PdAg2Rb3F9 in P-3m1, #164 was studied in DFT-HSE06, where its size of the largest magnetic moment inside any palladium atomic sphere equals 0.73 μ_B and its size of the largest magnetic moment inside any silver atomic sphere equals 0.30 μ_B.
Within DFT-HSE06, CrAgF4 in P21/c, #14 is found to have a size of the largest magnetic moment inside any chromium atomic sphere of 2.41 μ_B.
Within DFT-HSE06, NiCu2CsBr8 in C2/m, #12 is found to have a size of the largest magnetic moment inside any nickel atomic sphere of 1.56 μ_B, a size of the largest magnetic moment inside any copper atomic sphere of 0.59 μ_B and a size of the largest magnetic moment inside any bromine atomic sphere of 0.14 μ_B.
Within DFT-HSE06, elpasolite-type N2H8NaCrF6 is found to have a size of the largest magnetic moment inside any chromium atomic sphere of 2.42 μ_B.